## NPtTa₂V (space group #123)
DFT (r2SCAN) results
λ at the reflectance dip: 650 nm
reflectivity at the dip: 51 %

## silicon boron zinc oxide glass (Si₀.₅₁B₀.₂₅Zn₀.₂₄O₁.₆₃₅)
r2SCAN+rVV10 results
remark: a learned potential made the glass; the cells have voids
electronic contribution to the dielectric constant: 2.40
static dielectric constant ε0: 5.25

## Se₃Sn (space group #12)
r2SCAN+rVV10 results
volume per atom: 34.7 Å^3/atom

## BaBiIn (space group #156)
hybrid DFT (HSE06) results
calculated smallest direct gap: 0.692 eV
directional harmonic mean hole mass ⟨1/mh*⟩⁻¹: 0.191 m₀

## amorphous SiO2, In on Si's site
hybrid DFT (HSE06) results
remark: this method failed its lab check; a learned potential made the glass; HSE06 spreads holes too much in silica; often metastable
std. dev. of the -1/-2 charge transition level (above VBM, over sites): 0.36 eV

## NiPY (space group #187)
DFT (r2SCAN) results
CIELAB lightness L*: 69
CIELAB red-green coordinate a*: 11
CIE b*: 10
CIELAB chroma C*: 15

## Nb2O2IBr3 (space group P1)
r2SCAN+D3(BJ)-ATM results
ΔH_mix relative to NbOBr₂ (C2) and NbOI₂ (C2): 2.413 meV per atom

## RbMnBi (space group P4/nmm)
r2SCAN+rVV10 results
Vzz(Rb): 0.52 ×10²¹ V/m²
EFG asymmetry (Rb): 0.00
size of the Rb NMR quadrupolar coupling CQ: 1.66 MHz
highest NQR transition frequency for Rb: 0.832 MHz
Vzz(Mn): 1.31 ×10²¹ V/m²
EFG asymmetry (Mn): 0.00